Calculated properties

Calculations on monoclinic C<sub>11</sub>H<sub>15</sub>N<sub>3</sub>O<sub>6</sub>S (P2<sub>1</sub>, monoclinic) with r²SCAN+rVV10 shifted to the HSE06 gap yield a refractive index at 589 nm (at 39° from c) of 1.60, a refractive index at 589 nm (along b) of 1.70 and a refractive index at 589 nm (at 41° from a) of 1.81.